Formula; Symmetry; System; Functional; Calculated band-gap energy [eV]
TaV2Se6; C2/m; -; HSE06; 0.0
Gd1 O3 Sc1; Imma; -; HSE06; 5.3
MgLaYAg; P4mm; (110) surface, 5.3 Å film; HSE06; 0.0
Ge1 In1 Sc1; Cmcm; -; HSE06; 0.0
Cu3MgV4O14; P1; -; r²SCAN+U; 2.0
Be1 Cd3 Se2 Te2; Pmm2; on the lattice of BeZn3Se2Te2; r²SCAN0; 3.0
C1 Hg1 N2; P2_1/c; -; HSE06; 3.2
CsAgBr2; P4/nmm; -; r2SCAN; 2.4
Ba1 O7 Si2 Zr1; C2; -; HSE06; 6.1
Ag3 Al1 B8; P6/mmm; -; PBEsol; 0.0
Au1 Hg1 Ni10; C2/m; -; HSE12s; 0.0
Cu2 In1 La1 O4; P2/m; -; HSE06; 2.7
Zr4V2C3; P31m; -; SCAN; 0.0
Bi1 Ir1 P1(001) surface; P2_1/c; 11.7 Å film; HSE06; 0.0
Na4CoO3; Cc; -; r²SCAN+U; 1.9
Pt3 Rh1; Pm-3m; -; HSEsol; 0.0